Task: estimate the r2SCAN meta-GGA result for tetragonal Co-Al-Sn compound Co$_2$AlSn (I4/mmm, tetragonal) (remark: another spin order may be lower).
Answer: magnetic moment 1.39 μB/formula unit